First-principles data

Within DFT-r2SCAN, YSc2Fe [P4/mmm] is found to have a magnetic moment per atom of 0.15 μB/atom.